compound & space group & case & theory & median mean free path (MFP) of heat-conducting phonons [nm] & thermal-conductivity-weighted median phonon group velocity [km/s] & median phonon scattering time for heat-carrying modes [ps] \\
\hline
MgS & R3m, No. 160 & T/K = 600 & r2SCAN & 27 & 3.3 & 7.2 \\
X2-Y$_{2}$SiO$_{5}$ & C2/c, No. 15 & T/K = 300 & r2SCAN & 27 & 3.1 & 7.6 \\
Mg6ZnMnO8 & P4/mmm & at 300 K & r2SCAN+U & 160 & 5.3 & 35 \\
V$_{3}$Se$_{4}$ & C2/m, No. 12 & T/K = 600 & r2SCAN & 17 & 2.6 & 6.1 \\
Al$_{2}$CO & P-4m2, No. 115 & T/K = 600 & r2SCAN & 14 & 5.3 & 2.4 \\
Cu$_{2}$Al$_{2}$Te$_{3}$Se & C2, No. 5 & T/K = 300 & r2SCAN+rVV10 & 160 & 2.2 & 64 \\
BaCaTe$_{4}$ & P4/nbm, No. 125 & T/K = 300 & r2SCAN+rVV10 & 21 & 1.9 & 10 \\
BaMnAsF & P4/nmm, No. 129 & T/K = 600 & r2SCAN & 16 & 2.1 & 7.2 \\
MgFe$_{2}$PdO$_{6}$ & R3, No. 146 & T/K = 600 & r2SCAN+U & 27 & 3.9 & 6.3 \\
olivine Tm$_{2}$ZnS$_{4}$ & - & T/K = 600 & r2SCAN & 56 & 2.2 & 26 \\
ZnInGaTeSe$_{3}$ & P1, No. 1 & T/K = 300 & r2SCAN+rVV10 & 89 & 1.9 & 42 \\
Ca$_{3}$V$_{2}$O$_{3}$S$_{4}$ & P6$_{3}$, No. 173 & T/K = 300 & r2SCAN & 12 & 2.3 & 4.9 \\
MgCdS2 & Pna21 & at 300 K & r2SCAN & 220 & 2.2 & 88 \\
Sr$_{3}$CaMnO$_{6}$ & R-3c, No. 167 & T/K = 300 & r2SCAN+U & 33 & 3.4 & 7.6 \\
Ca2CrSbO6 & P21/m & at 300 K & r2SCAN+U & 42 & 3.9 & 8.3 \\
BeSiSb$_{2}$ & I-42d, No. 122 & T/K = 600 & r2SCAN+rVV10 & 140 & 2.5 & 54 \\